{"compound": "La2NiCuSi4", "space_group": "Amm2", "system": "(001) in-plane biaxial strain of +1.2%", "method": "r²SCAN", "distance from Cu to its farthest first-shell neighbor [Å]": 2.479, "perpendicular strain ε⊥ along the (001) normal [%]": -0.946}